Formula & Symmetry & Method & Result \\
\hline
Ba3PtZrSe2S4 & Cc & r²SCAN & volume of the conventional unit cell 1228 Å³; number of formula units Z 4 \\
Ga2Al3As5 & Cm & r²SCAN & volume of the conventional unit cell 456.6 Å³; number of formula units Z 2 \\
RbAuCl2 & Pa-3 & r²SCAN & volume of the conventional unit cell 529.9 Å³; number of atoms in the cell 16; volume per atom 33.12 Å³ \\
ScZrNi4Al2 & P-6m2 & TM & volume of the conventional unit cell 114.2 Å³; number of atoms in the cell 8 \\
SiO2 & P6222 & MACE-MPA-0 (machine-learned potential) & volume of the conventional unit cell 125.9 Å³; number of formula units Z 3; volume per atom 13.98 Å³ \\
YZn3N3 & P63/mmc & HSE06 & volume of the conventional unit cell (14 atoms) 172.9 Å³; volume per atom 12.35 Å³ \\
RhO(OH) & P212121 & r²SCAN & volume of the conventional unit cell (Z = 4) 131.0 Å³; volume per atom 8.190 Å³ \\
SrZnHf2O6 & P4/mmm & LDA & volume of the conventional unit cell 129.7 Å³; number of atoms in the cell 10; volume per atom 12.97 Å³ \\
Ni4Zn3Al & I4/mmm & PBEsol & volume of the conventional unit cell 184.5 Å³; number of formula units Z 2 \\
SiC & P-6m2 & GFN1-xTB (tight binding) & volume of the conventional unit cell (4 atoms) 46.66 Å³; volume per atom 11.66 Å³ \\
YNbB4 & Pmmm & PET-OMAD-S (machine-learned potential) & volume of the conventional unit cell (6 atoms) 61.59 Å³; volume per atom 10.26 Å³ \\
Co8Cu & I4/mmm & PET-OMat-S (machine-learned potential) & volume of the conventional unit cell 196.9 Å³; number of formula units Z 2; volume per atom 10.94 Å³ \\
RuNi5Cu4 & P4/mmm & SOGGA & volume of the conventional unit cell 109.6 Å³; number of atoms in the cell 10 \\
SbCl3 & Pnma & r2SCAN+D4 & volume of the conventional unit cell (Z = 4) 467.7 Å³; volume per atom 29.23 Å³ \\
TiIn & P4/mmm & SevenNet-0 (machine-learned potential) & volume of the conventional unit cell (Z = 1) 38.36 Å³ \\
orthorhombic CaHfO3 & Pnma & r²SCAN & volume of the conventional unit cell 253.4 Å³; number of atoms in the cell 20; volume per atom 12.67 Å³ \\
hcp Ni & P63/mmc & ADP (force field) & volume of the conventional unit cell 21.90 Å³; number of atoms in the cell 2 \\
WHfO4 & P-6m2 & PBE+D3(BJ) & volume of the conventional unit cell (Z = 1) 74.32 Å³; volume per atom 12.39 Å³ \\
BiSbS3 & Cm & r2SCAN+D3(BJ) & volume of the conventional unit cell (Z = 4) 512.6 Å³; volume per atom 25.63 Å³ \\
Sr2PbC3O9 & C2 & PBEsol & volume of the conventional unit cell 421.1 Å³; number of atoms in the cell 30 \\
TiNiCuAl & F-43m & r²SCAN & volume of the conventional unit cell (16 atoms) 206.3 Å³ \\
Rb2SiCl6 & Fm-3m & r2SCAN+rVV10 & volume of the conventional unit cell 922.0 Å³; number of formula units Z 4; volume per atom 25.61 Å³ \\
MgK2ZnH5F & I4mm & r²SCAN & volume of the conventional unit cell 245.4 Å³; number of formula units Z 2 \\
NbOBr2 & C2 & r²SCAN & volume of the conventional unit cell 386.2 Å³; number of atoms in the cell 16 \\
AgCd2GaTe4 & I-4 & HSE06 & volume of the conventional unit cell 529.1 Å³; number of formula units Z 2; volume per atom 33.07 Å³ \\
Cs2KMoBr6 & Fm-3m & r2SCAN+rVV10 & volume of the conventional unit cell (40 atoms) 1439 Å³ \\
Cu2InBSe4 & I-4 & r²SCAN & volume of the conventional unit cell (Z = 2) 329.4 Å³; volume per atom 20.59 Å³ \\
Hg6Cd2SeS3Te4 & Pm & PET-OMat-S (machine-learned potential) & volume of the conventional unit cell 513.9 Å³; number of atoms in the cell 16; volume per atom 32.12 Å³ \\
La5RuAg & C2/c & r²SCAN & volume of the conventional unit cell 875.0 Å³; number of formula units Z 4 \\
Pb4Se2STe & Cmmm & r²SCAN & volume of the conventional unit cell (16 atoms) 480.0 Å³ \\
Be4CdTe5 & P3m1 & PET-MAD-S 1.6 (machine-learned potential) & volume of the conventional unit cell 499.2 Å³; number of formula units Z 2; volume per atom 24.96 Å³ \\
PtSnO4 & C2/m & r²SCAN & volume of the conventional unit cell 337.9 Å³; number of formula units Z 4; volume per atom 14.08 Å³ \\